crystal	symmetry	case	functional	remark	result	observed
cubic Ne	Im3̄m, cubic	at 1.5 GPa	HSE06+BSE	-	binding energy Eb of the lowest-energy direct exciton 3.726 eV; lowest bright exciton energy 11.29 eV; BSE refractive index at 589 nm 1.182	Ne (solid, Fm-3m) at ambient pressure: exciton binding energy 4.1 eV (Frenkel exciton, gap minus lowest exciton energy)
cubic CsMgF₃	Pm3̄m, cubic	started as I4/mcm	HSE06+BSE	-	binding energy Eb of the lowest-energy direct exciton 1.145 eV; lowest bright exciton energy 7.865 eV; BSE refractive index at 589 nm 1.617	-
monoclinic BaHfSb₂O₈	C2/m, monoclinic	-	G0W0+BSE	-	binding energy Eb of the lowest-energy direct exciton 1.282 eV; lowest bright exciton energy 3.822 eV; BSE refractive index at 589 nm 1.854	-
trigonal HfTi₂O₆	P3̄1m, trigonal	-	HSE06+BSE	-	binding energy Eb of the lowest-energy direct exciton 0.634 eV; lowest bright exciton energy 4.033 eV; BSE refractive index at 589 nm 2.461	-
Mg2GeO4	P-3m1	-	HSE06+BSE	-	binding energy Eb of the lowest-energy direct exciton 0.705 eV; BSE refractive index at 589 nm 1.817	Mg2GeO4 (spinel, Fd-3m): refractive index 1.768 (at 589 nm)
triclinic HgAlBr₄	P1̄, triclinic	-	G0W0+BSE	-	binding energy Eb of the lowest-energy direct exciton 0.783 eV; lowest bright exciton energy 3.621 eV; BSE refractive index at 589 nm 2.036	-
orthorhombic Na₃HF₂	Immm, orthorhombic	+0.8% uniaxial strain along [001]	G0W0+BSE	-	binding energy Eb of the lowest-energy direct exciton 1.950 eV; lowest bright exciton energy 7.364 eV; BSE refractive index at 589 nm 1.468	-
SrIn2Ge2O8	P-3	-	HSE06+BSE	-	binding energy Eb of the lowest-energy direct exciton 0.856 eV; lowest bright exciton energy 3.220 eV; BSE refractive index at 589 nm 1.849	-
LaNaSeSO8	P3m1	-	G0W0+BSE	doubtful	binding energy Eb of the lowest-energy direct exciton 2.084 eV; lowest bright exciton energy 6.444 eV; BSE refractive index at 589 nm 1.621	-
orthorhombic Sr₂Ag₂AsPO₈	Amm2, orthorhombic	+2% uniaxial strain along [010]	HSE06+BSE	-	binding energy Eb of the lowest-energy direct exciton 0.883 eV; BSE refractive index at 589 nm 1.863	-
monoclinic HfGeO₄	C2/m, monoclinic	-	HSE06+BSE	-	binding energy Eb of the lowest-energy direct exciton 0.584 eV; lowest bright exciton energy 5.154 eV; BSE refractive index at 589 nm 1.994	-
orthorhombic K₃RbCl₄	Cmmm, orthorhombic	-	G0W0+BSE	-	binding energy Eb of the lowest-energy direct exciton 1.140 eV; lowest bright exciton energy 7.288 eV; BSE refractive index at 589 nm 1.574	-
tetragonal Cs₂UO₄	I4/mmm, tetragonal	+2.25% biaxial strain in the (001) plane	HSE06+BSE	doubtful	binding energy Eb of the lowest-energy direct exciton 1.430 eV	-
tetragonal Rb₂HfFBr₅	I4mm, tetragonal	-	HSE06+BSE	-	binding energy Eb of the lowest-energy direct exciton 1.295 eV; lowest bright exciton energy 3.376 eV; BSE refractive index at 589 nm 1.967	-
orthorhombic K₂UO₄	Cmmm, orthorhombic	-	HSE06+BSE	doubtful	binding energy Eb of the lowest-energy direct exciton 2.294 eV; lowest bright exciton energy 2.748 eV	-
rhombohedral CIN	R3m, rhombohedral	at 2 GPa	HSE06+BSE	-	binding energy Eb of the lowest-energy direct exciton 1.329 eV; lowest bright exciton energy 4.252 eV; BSE refractive index at 589 nm 2.134	-